Simulation summary

PET-MAD, on structures that it relaxed and DFT didn't predicts that rhombohedral Ta$_{2}$Hf$_{2}$C$_{3}$(10-17) surface (R-3m, no. 166) (remark: on (10−17), with the saddle 0.66 eV below the gas) has a H$_{2}$O dissociation barrier starting from the gas-phase molecule, with energies and relaxed structures from a machine-learned interatomic potential of 0.00 eV.